First-principles data

crystal  symmetry  method  result
Ba<sub>3</sub>ScRhO<sub>6</sub>  R-3c, #167  DFT-r2SCAN  O 2p orbital occupancy per atom 5.1; oxygen 2p band centre (filled states only, valence band top at zero) -2.86 eV
Ba<sub>5</sub>Er<sub>2</sub>Al<sub>2</sub>ZrO<sub>13</sub>  P6<sub>3</sub>/mmc, #194  DFT-r2SCAN  Ba 5p orbital occupancy per atom 5.9; barium 5p band centre (filled states only, valence band top at zero) -11.11 eV; Er 5d orbital occupancy per atom 1.4; erbium 5d band centre (filled states only, valence band top at zero) -2.26 eV; Al 3p orbital occupancy per atom 0.8; aluminum 3p band centre (filled states only, valence band top at zero) -2.73 eV